{"formula": "CoCdF5", "sg": "Immm", "xc": "DFT-PBEsol", "cell volume V [Å³]": 199.1, "number of atoms in the cell": 14}